[r²SCAN] junitoite (CaZn2Si2O7·H2O): elastic stiffness C11 = 149 GPa, elastic stiffness C12 = 63.8 GPa, elastic stiffness C13 = 76.1 GPa, elastic stiffness C22 = 159 GPa, elastic stiffness C23 = 81.6 GPa, elastic stiffness C33 = 170 GPa
[r2SCAN+rVV10] Ti2ScN in R-3m: DOS within ~0.2 eV of EF = 1.029 states/eV per atom, average band velocity magnitude at EF = 2.047 10⁵ m/s
[r2SCAN+U+rVV10] K2Mn3Cl8 in #12: average electron effective mass = 5.40 m₀
[r²SCAN] LiTaO3 in #161, migration of the phosphorus interstitial, rhombohedral, q=+3: migration energy barrier Em parallel to the (0 0 1) plane = 3.62 eV, upper-bound estimate of the three-dimensional migration energy barrier = 3.93 eV
[r2SCAN+rVV10] NiFe2Te2 in Ibam: Fe-site μ_spin magnitude (incl. SOC) = 3.00 Bohr magnetons
[r2SCAN shifted to the HSE06 gap] CuScSe2 in #14: refractive index n (λ → ∞) = 3.05, high-frequency dielectric constant = 9.29, real part of the complex refractive index at 589 nm = 3.91, long-wavelength birefringence = 0.038, birefringence Δn at 589 nm = 0.179, direct optical absorption onset E_onset at 1 μm⁻¹ = 2.14 eV
[r²SCAN] AgGa2 in I4/mcm: Drude plasma energy ħΩ_p = 7.60 eV, rms band velocity at the Fermi level = 10.6 ×10⁵ m/s, product of resistivity and mean free path = 9.63 ×10⁻¹⁶ Ω m², smallest intraband plasma frequency = 7.22 eV, max. plasma freq. = 7.78 eV, ρ × λ (best axis) = 9.37 ×10⁻¹⁶ Ω m²
[vdW-DF2] hexagonal close-packed Ti: longitudinal acoustic velocity (vL) = 6.08 km/s, vT = 3.12 km/s, Debye temp. = 397 K; vs observed: longitudinal speed of sound = 5.99 km/s (298 K), transverse speed of sound = 3.12 km/s (commercially pure), Debye temperature = 420 K (hcp, determined near 4 K)
[r²SCAN] CaMnPtGe2 in I-4m2 (remark: metallic, and in good metals electrons carry most of the heat): Pugh's ratio B/G = 1.90, longitudinal acoustic velocity = 4.52 km/s, shear wave velocity = 2.51 km/s, vm = 2.80 km/s, Debye temp. = 315 K, minimum lattice thermal conductivity = 0.76 W/(m K)
[r²SCAN] (116) TiRhPt6BeSi surface in #107: surface formation energy = 2.0 J m⁻²
[r²SCAN] Pd4Zn5Al in #12: calculated Eg = 0.0 eV
[r²SCAN] NaLiInGaS4 in #82 (remark: doubtful: the cell and its end members may not have kept one structure): E_mix (ref. Li2InGaS4 and Na2InGaS4, both I-4) = 25.19 meV per atom
[r²SCAN] Sr2LaAl2O7 in I4/mmm: mean atomic volume = 12 Å³ per atom
[r²SCAN] RuPtCoNi5 in P4/mmm (remark: without LO-TO splitting): top zone-centre optical mode = 255 cm-1
[r²SCAN] Ti4TaAl5 in P4/mmm: Drude plasma energy ħΩ_p = 4.64 eV, rms band velocity at the Fermi level = 4.41 ×10⁵ m/s, product of resistivity and mean free path = 10.7 ×10⁻¹⁶ Ω m², smallest intraband plasma frequency = 3.99 eV, max. plasma freq. = 4.93 eV, ρ × λ (best axis) = 9.19 ×10⁻¹⁶ Ω m²
[r2SCAN+rVV10] MgMnTe2 in #115: maximum local spin magnetic moment μ_spin within a sphere = 4.36 Bohr magnetons